Sc4Pt3Ag [R-3m], neutral H at an interstitial site, 32-atom cell, μi = μi(pure element) | r2SCAN+SOC (remark: doubtful: it includes the strain energy of another functional's geometry) | defect formation enthalpy ΔHf 0.0 eV
HgCdTeS [R3m], electrons | r2SCAN with spin–orbit coupling (remark: The undoped crystal's own electrons and holes change the coefficient by 10 μV/K or more up to 10¹⁹ per cm³ at 300 K, up to 10¹⁹ at 600 K and up to 10¹⁹ at 900 K, and the second set's often at heavier doping and lower temperature too. Those values hang on the gap, and on giving electrons and holes the same relaxation time. r2SCAN can close a real gap. HSE06 gives these bands a gap of 0.04 eV) | 300 K Seebeck coefficient when doped to 1e+18 carriers per cubic centimeter -15 μV/K | 300 K Seebeck coefficient when doped to 1e+19 carriers per cubic centimeter -106 μV/K | 300 K Seebeck coefficient when doped to 1e+20 carriers per cubic centimeter -29 μV/K
LaCu2ZnAl [I-4m2] | r²SCAN | real part of the dielectric constant at a wavelength of 633 nm -5.4 | ε2 at 633 nm 15
α-palladium dichloride | r2SCAN with spin–orbit coupling | spin-orbit-induced spin splitting in the valence band 0.00 meV | spin-splitting coefficient αVB 0.00 eV Å | conduction-band spin splitting Δc 0.00 meV | linear spin-splitting coefficient of the conduction band 0.00 eV Å
BeP2 [C2/c] | r²SCAN | P 3p orbital occupancy per atom 3.4 | band center ε_3p − E_VBM of occupied P states -3.99 eV
α-Ge3N4(10-10) with a fcc gold(110) overlayer | r2SCAN+rVV10 (remark: this method failed a lab check: work of separation) | work of separation per unit area 1.64 J/m^2
PbMg3Zn2Se6 [Cm] | r²SCAN | average distance d_avg from Mg to the 4 nearest atoms 2.615 angstrom
RaBe(PO4)F [Cc] | r2SCAN with spin–orbit coupling | Eg (r2SCAN+SOC) 6.58 eV
NiSn2 [I4/mcm] | GGA-PBEsol | V/N 18 Å³ per atom
Mn2Co2IrPdAl2 [P-4m2] | r²SCAN | V/N 13 Å³ per atom
ZnNi2O4 [I4_1/a] | r2SCAN+U | rate of change of the band gap with pressure 4.2 meV/GPa | calculated slope of Eg versus the natural logarithm of volume -0.81 eV | calculated slope of the minimum direct gap vs. ln(V/V0) -1.53 eV | slope of ln(magnetic moment) vs. ln(volume) 1.18 | bulk modulus under hydrostatic loading 190 GPa
Mg2In2SeS4 [P-3m1] | r2SCAN+rVV10 | average Mg vibrational frequency ωav 217 cm-1 | average In vibrational frequency ωav 126 cm-1 | average Se vibrational frequency ωav 129 cm-1 | average S vibrational frequency ωav 243 cm-1